Calculated properties

Formula, Space group, Method, B0 [GPa]
Ru₂Ba₃LiO₉, "Cmcm, #63", r2SCAN meta-GGA, 92
Pd4SiAs, Pnma, r2SCAN meta-GGA, 162
Ga₂Ni₄ZrY, "P6̄m2, #187", r2SCAN meta-GGA, 131
ZnCuCa₂, "Amm2, #38", r2SCAN meta-GGA, 37
Mg₃Y₃N, "Fd3̄m, #227", r2SCAN meta-GGA, 64
Be₃GeAs₂Te₂, "P4̄m2, #115", r2SCAN meta-GGA, 68
Al₆TiZr, "P6̄m2, #187", DFT (PBEsol), 107
Al₁₄ZnAg, "Amm2, #38", r2SCAN meta-GGA, 92
Sc2RhAl, P4/mmm, r2SCAN meta-GGA, 105
BaNi2In, P63/mmc, r2SCAN meta-GGA, 60
NiCsBr₃, "P6₃/mmc, #194", r²SCAN+U+rVV10, 20
Sr2VO(AsO4)2, Cc, r²SCAN+U, 95
CaInSb, Cmcm, r²SCAN+rVV10, 44
SnPt₄Pd₄, "I4/mmm, #139", r²SCAN+rVV10, 227
WZrSi, "Fmmm, #69", PET-OMat-S (machine-learned potential), 187
TaKF₆, "Fm3̄m, #225", SevenNet-l3i5 (machine-learned potential), 17
CuMgP2O7, C2, r2SCAN meta-GGA, 122
Sn₂AgMgSr, "I4̄m2, #119", AM05, 51
Hg₂CdMgSe₄, "Pmm2, #25", r2SCAN meta-GGA, 50
Au₃RbSe₂, "P3̄m1, #164", r²SCAN+rVV10, 21
BaCaPt2Ga4, Amm2, r2SCAN meta-GGA, 63
AlZnCu₂, "Pmm2, #25", r2SCAN meta-GGA, 126
BiAu₂Er₅, "I4/mcm, #140", r2SCAN meta-GGA, 70
Ti₅CsTe₈, "C2/m, #12", r²SCAN+rVV10, 42